DFT results

crystal & space group & method & result \\
\hline
CoCuNi₂ & P4/mmm & DFT-r2SCAN & C12 73.20 GPa; C13 168.8 GPa; C33 273.5 GPa; C44 133.4 GPa; maximum site-projected spin moment 2.006 μ_B; Poisson's ratio (Voigt–Reuss–Hill average) 0.313 \\
full-Heusler Co₂GaTi & - & AM05 & C12 167.0 GPa; C44 126.6 GPa; maximum site-projected spin moment 0.514 μ_B; Poisson's ratio (Voigt–Reuss–Hill average) 0.309; longitudinal wave velocity of the polycrystalline aggregate 6.204 km/s; polycrystalline shear wave velocity 3.260 km/s \\
CrCu₂Pd & P4/mmm & DFT-PBEsol & C12 133.5 GPa; C13 142.0 GPa; C33 198.9 GPa; C44 101.0 GPa; maximum site-projected spin moment 3.324 μ_B; Poisson's ratio (Voigt–Reuss–Hill average) 0.331 \\